hexagonal TiPdAl (P6<sub>3</sub>/mmc, no. 194) was studied in r²SCAN, where its ΔE<sub>f</sub> equals -0.69 eV/atom. Within TM, YInOSe2 (P4/nmm) (remark: doubtful: it includes the strain energy of another functional's geometry) is found to have a ΔE<sub>f</sub> of -1.87 eV/atom. monoclinic perfluoropentacene (C2/m, no. 12) was studied in DFT-LDA (remark: doubtful: it includes the strain energy of another functional's geometry), where its ΔE<sub>f</sub> equals -0.58 eV/atom. Within r2SCAN+rVV10, CrVTe4 (P21/c) is found to have a ΔE<sub>f</sub> of -0.45 eV/atom. Within r2SCAN+rVV10, AcTeCl (P4/nmm) is found to have a ΔE<sub>f</sub> of -2.45 eV/atom. Within r²SCAN, Cd4ZnO5 (R3m) is found to have a ΔE<sub>f</sub> of -1.22 eV/atom. Within r²SCAN, tetragonal MnNi<sub>2</sub>In<sub>4</sub> (P4/mmm, no. 123) is found to have a ΔE<sub>f</sub> of -0.14 eV/atom. Re2SeS3 (Imm2) was studied in vdW-DF-cx, where its ΔE<sub>f</sub> equals -0.55 eV/atom. Within r²SCAN, monoclinic Sr<sub>2</sub>YbTaO<sub>6</sub> (P2<sub>1</sub>/c, no. 14) is found to have a ΔE<sub>f</sub> of -3.38 eV/atom. Within r²SCAN, cubic VMnRu<sub>2</sub> (Fm-3m, no. 225) is found to have a ΔE<sub>f</sub> of -0.29 eV/atom. triclinic Sc<sub>3</sub>AuO<sub>6</sub> (P-1, no. 2) was studied in GGA-PBEsol, where its ΔE<sub>f</sub> equals -2.75 eV/atom. tetragonal Y<sub>12</sub>Ga<sub>7</sub>Si (I4/mcm, no. 140) was studied in r²SCAN, where its ΔE<sub>f</sub> equals -0.68 eV/atom. trigonal Te<sub>4</sub>Se (P3<sub>1</sub>21, no. 152) was studied in r2SCAN+rVV10, where its ΔE<sub>f</sub> equals -0.01 eV/atom. Within r2SCAN+rVV10, CoSI (C2/m) is found to have a ΔE<sub>f</sub> of -0.28 eV/atom. Within r²SCAN, GaAlS2Se (Cm) is found to have a ΔE<sub>f</sub> of -0.97 eV/atom. triclinic NiTaO<sub>3</sub> (P-1, no. 2) was studied in r2SCAN+U, where its ΔE<sub>f</sub> equals -2.21 eV/atom.